Calculated properties

MgZnMnO4 (Imma) | r2SCAN+U | pressure derivative of the band gap: 12.2 meV/GPa | calculated hydrostatic deformation potential of the gap (dE_g/dlnV): -2.06 eV | calculated direct-gap volume deformation potential aV: -3.00 eV | slope of ln(magnetic moment) vs. ln(volume): 0.46 | bulk modulus (K): 168 GPa
Cd4BeSe5 (I-4) | r2SCAN+rVV10 | pressure derivative of the band gap: 47.2 meV/GPa | calculated hydrostatic deformation potential of the gap (dE_g/dlnV): -2.76 eV | calculated direct-gap volume deformation potential aV: -2.76 eV | bulk modulus (K): 58.5 GPa
K2CuCl4·2H2O (P42/mnm) | r2SCAN | pressure derivative of the band gap: -31.8 meV/GPa | calculated hydrostatic deformation potential of the gap (dE_g/dlnV): 0.69 eV | calculated direct-gap volume deformation potential aV: 2.14 eV | slope of ln(magnetic moment) vs. ln(volume): 0.03 | bulk modulus (K): 21.7 GPa
CuAlCr4Te8 (F-43m) | r2SCAN+rVV10 | pressure derivative of the band gap: -17.0 meV/GPa | calculated hydrostatic deformation potential of the gap (dE_g/dlnV): 1.05 eV | calculated direct-gap volume deformation potential aV: 1.84 eV | slope of ln(magnetic moment) vs. ln(volume): 0.59 | bulk modulus (K): 61.8 GPa
Th3P4 (I-43d) | r2SCAN | pressure derivative of the band gap: -19.3 meV/GPa | calculated hydrostatic deformation potential of the gap (dE_g/dlnV): 2.13 eV | calculated direct-gap volume deformation potential aV: 0.42 eV | bulk modulus (K): 111 GPa; vs measured: bulk modulus 126 GPa
BaLaAgS3 (Pnma) | r2SCAN+rVV10 | pressure derivative of the band gap: -16.6 meV/GPa | calculated hydrostatic deformation potential of the gap (dE_g/dlnV): 0.80 eV | calculated direct-gap volume deformation potential aV: 0.80 eV | bulk modulus (K): 48.5 GPa
CsHPO3F (P-1) | r2SCAN | pressure derivative of the band gap: 205 meV/GPa | calculated hydrostatic deformation potential of the gap (dE_g/dlnV): -3.20 eV | calculated direct-gap volume deformation potential aV: -3.20 eV | bulk modulus (K): 15.6 GPa
Cu2(SeO3)2·H2O (P21/c) | r2SCAN | pressure derivative of the band gap: 21.9 meV/GPa | calculated hydrostatic deformation potential of the gap (dE_g/dlnV): -0.89 eV | calculated direct-gap volume deformation potential aV: -0.90 eV | slope of ln(magnetic moment) vs. ln(volume): 0.01 | bulk modulus (K): 40.5 GPa
Ba2FeInO5 (Cmc21) | r2SCAN+U | pressure derivative of the band gap: 19.2 meV/GPa | calculated hydrostatic deformation potential of the gap (dE_g/dlnV): -1.54 eV | calculated direct-gap volume deformation potential aV: -1.40 eV | slope of ln(magnetic moment) vs. ln(volume): 0.04 | bulk modulus (K): 80.1 GPa
NbTeBr3 (P2/c) | r2SCAN+rVV10 | pressure derivative of the band gap: -41.0 meV/GPa | calculated hydrostatic deformation potential of the gap (dE_g/dlnV): 0.68 eV | calculated direct-gap volume deformation potential aV: 0.80 eV | bulk modulus (K): 16.6 GPa
Rb2Sn(PO4)2 (P-3) | r2SCAN | pressure derivative of the band gap: 118 meV/GPa | calculated hydrostatic deformation potential of the gap (dE_g/dlnV): -5.51 eV | calculated direct-gap volume deformation potential aV: -5.45 eV | bulk modulus (K): 46.8 GPa
Rb3NaW2O8 (P-3m1) | r2SCAN | pressure derivative of the band gap: 114 meV/GPa | calculated hydrostatic deformation potential of the gap (dE_g/dlnV): -3.31 eV | calculated direct-gap volume deformation potential aV: -3.38 eV | bulk modulus (K): 29.0 GPa
Ga2Te2S (Imm2) | r2SCAN+rVV10 | pressure derivative of the band gap: -105 meV/GPa | calculated hydrostatic deformation potential of the gap (dE_g/dlnV): 3.01 eV | bulk modulus (K): 28.6 GPa
KNaGeO3 (Pna21) | r2SCAN | pressure derivative of the band gap: 73.8 meV/GPa | calculated hydrostatic deformation potential of the gap (dE_g/dlnV): -3.66 eV | calculated direct-gap volume deformation potential aV: -3.69 eV | bulk modulus (K): 49.7 GPa
Sr5Zr3F22 (P21212) | r2SCAN | pressure derivative of the band gap: 6.3 meV/GPa | calculated hydrostatic deformation potential of the gap (dE_g/dlnV): -0.48 eV | calculated direct-gap volume deformation potential aV: -0.47 eV | bulk modulus (K): 77.4 GPa
rhombohedral C60 polymer (C) (R-3m) | r2SCAN+rVV10 | pressure derivative of the band gap: -42.2 meV/GPa | calculated hydrostatic deformation potential of the gap (dE_g/dlnV): 1.63 eV | bulk modulus (K): 38.6 GPa; vs measured: C (cubic, Fd-3m): bulk modulus 442 GPa (298 K); C (diamond, Fd-3m): pressure slope of the gap 5 meV/GPa (single crystal, indirect gap, natural diamond)